Simulation summary

DFT (r2SCAN) predicts that Sn migration by the interstitial mechanism in SiC [P63mc] (4H, charge +2) has a barrier to migration along the (0 0 1) plane of 3.59 eV and an upper limit on E_mig for 3D diffusion of 3.65 eV. RPA+ on r2SCAN's orbitals gives interstitial calcium (Ca_i) diffusion in gallium(III) arsenide (q = +2) a 3D migration barrier of 1.53 eV.